Calculated properties

According to r²SCAN, Rh2Si in #62 has a plasma energy of 3.1 eV, a root mean square Fermi speed of 0.25 ×10⁶ m/s, a coupling weighted logarithmic mean phonon energy of 18 meV, a coupling weighted root mean square phonon energy of 21 meV, a lambda times mean square phonon energy of 220 meV² and a phonon energy below which half of lambda lies of 18 meV. At the r²SCAN level, HfTi3N4 in Pm-3m shows a plasma energy of 7.6 eV, a root mean square Fermi speed of 0.74 ×10⁶ m/s, a states of both spins at Fermi level of 0.42 per eV per atom, an electron phonon coupling lambda of 0.87, a transport electron phonon coupling of 1.20 and a phonon energy below which half of the transport coupling lies of 24 meV. At the r²SCAN level, PrNiGa2 in Cmmm shows a plasma energy (a) of 5.0 eV, a plasma energy (b) of 2.3 eV and a plasma energy (c) of 5.4 eV. At the PBEsol+SOC level, Hf2NbC3 in P-3m1 shows a plasma energy of 4.7 eV, a root mean square Fermi speed of 0.61 ×10⁶ m/s, a states of both spins at Fermi level of 0.27 per eV per atom, an electron phonon coupling lambda of 0.47, a transport electron phonon coupling of 0.54 and a phonon energy below which half of the transport coupling lies of 27 meV. At the r²SCAN level, BaZn2Sn2 in #129 shows a plasma energy (a) of 5.6 eV and a plasma energy (c) of 2.0 eV. According to r²SCAN, Zr3Cu4Si4 in #71 has a plasma energy of 3.5 eV, a root mean square Fermi speed of 0.40 ×10⁶ m/s, a states of both spins at Fermi level of 0.44 per eV per atom, an electron phonon coupling lambda of 0.46, a transport electron phonon coupling of 0.50 and a phonon energy below which half of the transport coupling lies of 17 meV. At the r²SCAN level, L12 LaTl3 in Pm-3m shows a plasma energy of 5.7 eV, a root mean square Fermi speed of 0.80 ×10⁶ m/s, a states of both spins at Fermi level of 0.55 per eV per atom, an electron phonon coupling lambda of 0.61, a transport electron phonon coupling of 0.61 and a phonon energy below which half of the transport coupling lies of 6.7 meV. At the r²SCAN level, PrAuIn in P-62m shows a plasma energy of 3.1 eV, a root mean square Fermi speed of 0.43 ×10⁶ m/s, a coupling weighted logarithmic mean phonon energy of 8.3 meV, a coupling weighted root mean square phonon energy of 10 meV, a lambda times mean square phonon energy of 37 meV² and a phonon energy below which half of lambda lies of 8.9 meV.